crystal & symmetry & case & functional & remark & result & measured \\
\hline
tetragonal HfTiZr₂Ta₄Ge₄ & #99 & 1 + 1 superlattice & r2SCAN & - & near-Fermi-level density of states (DOS, window half-width ≈ 0.4 eV) 0.487 states/eV per atom & - \\
monoclinic Pt₃S₂Se₂Te₂ & #8 & neutral native S interstitial (Sᵢ), 36-atom cell & HSE06+D3(BJ) & - & near-Fermi-level density of states (DOS, window half-width ≈ 0.4 eV) 0.148 states/eV per atom & - \\
CaZrFe4Si4 & P4/mmm & neutral Zr vacancy, 40-atom cell & HSE06 & doubtful & near-Fermi-level density of states (DOS, window half-width ≈ 0.4 eV) 0.316 states/eV per atom; total magnetic moment per cell 17.79 μ_B & - \\
HfTa5C6 & C2/m & Ti substituting for Ta (site 3 of 3), 1 in 15 & HISS & - & near-Fermi-level density of states (DOS, window half-width ≈ 0.4 eV) 0.207 states/eV per atom & - \\
phi-AgIn2 & I4/mcm & - & LDA & doubtful & near-Fermi-level density of states (DOS, window half-width ≈ 0.4 eV) 0.363 states/eV per atom & - \\
triclinic CrSi₄P₄ & #1 & - & PBEsol & - & near-Fermi-level density of states (DOS, window half-width ≈ 0.4 eV) 0.225 states/eV per atom; spin polarization around the Fermi energy -83.87 %; max. atomic spin moment m_s 1.792 μ_B & - \\
rhombohedral Hf₃Nb₃Si₂ & #155 & 1 + 1 superlattice & r2SCAN & - & near-Fermi-level density of states (DOS, window half-width ≈ 0.4 eV) 1.075 states/eV per atom & - \\
Y4FeGe8 & Pmm2 & Ga substituting for Ge (site 1 of 8), 1 in 16 & PBEsol & - & near-Fermi-level density of states (DOS, window half-width ≈ 0.4 eV) 0.561 states/eV per atom; spin polarization around the Fermi energy -7.31 %; total magnetic moment per cell 1.388 μ_B; max. atomic spin moment m_s 0.630 μ_B & - \\
trigonal Mg₂Tl & #157 & neutral interstitial H (Hᵢ), 54-atom cell & r2SCAN & - & near-Fermi-level density of states (DOS, window half-width ≈ 0.4 eV) 0.333 states/eV per atom & - \\
HfZrN2 & P-6m2 & C substituting for N, 12.5% C & HSE06 & - & near-Fermi-level density of states (DOS, window half-width ≈ 0.4 eV) 0.187 states/eV per atom & - \\
Ca4RhAg3 & R-3m & neutral Ca interstitial, 32-atom cell & HSE06 & - & near-Fermi-level density of states (DOS, window half-width ≈ 0.4 eV) 0.420 states/eV per atom & - \\
tetragonal CoNi₃Al₂ & #99 & neutral vacant Co site (Va_Co), 24-atom cell & PBEsol & - & near-Fermi-level density of states (DOS, window half-width ≈ 0.4 eV) 0.900 states/eV per atom; spin polarization around the Fermi energy -19.62 %; max. atomic spin moment m_s 0.860 μ_B & - \\
cubic FeNbF₆ & #225 & - & PBEsol & - & near-Fermi-level density of states (DOS, window half-width ≈ 0.4 eV) 0.565 states/eV per atom; spin polarization around the Fermi energy -98.70 %; max. atomic spin moment m_s 3.455 μ_B & - \\
trigonal Ti₂VSnSe₈ & #156 & - & r2SCAN+rVV10 & - & near-Fermi-level density of states (DOS, window half-width ≈ 0.4 eV) 0.375 states/eV per atom; spin polarization around the Fermi energy 39.75 %; max. atomic spin moment m_s 1.460 μ_B & - \\
tetragonal ZrPt₂Sn & #131 & - & PBEsol & - & near-Fermi-level density of states (DOS, window half-width ≈ 0.4 eV) 0.623 states/eV per atom & - \\
cubic Ta₂WMo & #225 & Mn substituting for Mo (Mn_Mo), 1 in 8 & rSCAN & - & near-Fermi-level density of states (DOS, window half-width ≈ 0.4 eV) 0.707 states/eV per atom & - \\
orthorhombic Ba₂AgZn₃ & #69 & - & PBEsol & - & near-Fermi-level density of states (DOS, window half-width ≈ 0.4 eV) 0.697 states/eV per atom & - \\
rhombohedral BaRhPt₂Ga₄ & #166 & Cu substituting for Rh (Cu_Rh), 1 in 4 & BEEF-vdW & - & near-Fermi-level density of states (DOS, window half-width ≈ 0.4 eV) 0.410 states/eV per atom & - \\
hexagonal HfCrAlC & #187 & neutral native Al interstitial (Alᵢ), 32-atom cell & rev-vdW-DF2 & - & near-Fermi-level density of states (DOS, window half-width ≈ 0.4 eV) 0.555 states/eV per atom; spin polarization around the Fermi energy 19.54 %; max. atomic spin moment m_s 1.635 μ_B & - \\
monoclinic SbP₅ & #8 & - & EV93 & - & near-Fermi-level density of states (DOS, window half-width ≈ 0.4 eV) 0.143 states/eV per atom & - \\
tetragonal MnPd & #123 & - & HSE06 & - & near-Fermi-level density of states (DOS, window half-width ≈ 0.4 eV) 0.251 states/eV per atom; max. atomic spin moment m_s 4.373 μ_B & MnPd (CuAuI type, P4/mmm): ordered moment 4.4 μB (for Mn, 298 K, neutron diffraction) \\
half-Heusler MgNiSb & #216 & Cd substituting for Mg (Cd_Mg), 1 in 8 & optPBE-vdW & - & near-Fermi-level density of states (DOS, window half-width ≈ 0.4 eV) 0.496 states/eV per atom & - \\
ZrNiGa & P-62m & Nb substituting for Zr, 1 in 9 & PBEsol & - & near-Fermi-level density of states (DOS, window half-width ≈ 0.4 eV) 0.510 states/eV per atom & - \\
tetragonal YFe₂Ge₂ & #139 & As substituting for Ge (As_Ge), 10% As & MS-PBEl & - & near-Fermi-level density of states (DOS, window half-width ≈ 0.4 eV) 0.558 states/eV per atom; spin polarization around the Fermi energy -33.07 %; max. atomic spin moment m_s 1.046 μ_B & - \\
tetragonal CaPtSi & #129 & - & PBEsol & - & near-Fermi-level density of states (DOS, window half-width ≈ 0.4 eV) 0.610 states/eV per atom & - \\
tetragonal FeRhPt & #107 & - & v2-sregTM & not the ground state & near-Fermi-level density of states (DOS, window half-width ≈ 0.4 eV) 1.173 states/eV per atom; spin polarization around the Fermi energy 10.16 %; max. atomic spin moment m_s 2.845 μ_B & - \\
SrMgAl3 & I-4m2 & neutral Sr vacancy, 45-atom cell & PBEsol & - & near-Fermi-level density of states (DOS, window half-width ≈ 0.4 eV) 0.325 states/eV per atom & - \\
tetragonal TaV₂W₂Si₁₀ & #139 & Ge substituting for Si (Ge_Si) (next to 5 Si, 4 V and 1 W), 5% Ge & OFR2 & - & near-Fermi-level density of states (DOS, window half-width ≈ 0.4 eV) 0.286 states/eV per atom & - \\
monoclinic Al₂GaPN₂ & #5 & - & optB88-vdW & - & near-Fermi-level density of states (DOS, window half-width ≈ 0.4 eV) 0.110 states/eV per atom & - \\
tetragonal Hf₃Ge₂ & #127 & Na substituting for Hf (Na_Hf) (4-fold site), 1 in 18 & r2SCAN+SOC & - & near-Fermi-level density of states (DOS, window half-width ≈ 0.4 eV) 0.545 states/eV per atom & - \\
rhombohedral BaSr₂Cu & #160 & Hf substituting for Sr (Hf_Sr) (site 1 of 2), 1 in 14 & rVV10 & - & near-Fermi-level density of states (DOS, window half-width ≈ 0.4 eV) 1.116 states/eV per atom & - \\
orthorhombic V₅Ga₂Si & #69 & neutral vacant Ga site (Va_Ga), 32-atom cell & r2SCAN & - & near-Fermi-level density of states (DOS, window half-width ≈ 0.4 eV) 0.617 states/eV per atom & - \\